With r2SCAN, we obtain for Ga4 Ta1 [Im-3m] a magnetic moment per formula unit of 0.00 μB.